Compound; Symmetry; Functional; Result
LaYSn₆; Fm3̄m; DFT (LDA); cell volume (32 atoms) 799.5 Å³
Na6O2ClBr; Cmmm; DFT-r2SCAN; "cell volume 363.9 Å³; number of formula units Z 2; volume per atom 18.19 Å³"
Tl₂SrSnTe₄; I4̄2m; HSE12s; "cell volume 567.8 Å³; number of formula units Z 2"
K₂Se₃; Cmc2₁; PET-MAD-S 1.6 (machine-learned potential); cell volume (20 atoms) 622.4 Å³
CaAuAgSiGe; C2221; vdW-DF2; cell volume (Z = 4) 445.5 Å³
RbNdW2O8; C2/c; DFT-r2SCAN; cell volume (48 atoms) 674.9 Å³
Mg₂YVO₆; Cc; DFT-PBE; "cell volume 508.6 Å³; number of atoms in the cell 40; volume per atom 12.71 Å³"
Y₂Sc₂As₃S; Cmmm; PET-OMAD-S (machine-learned potential); cell volume (16 atoms) 340.5 Å³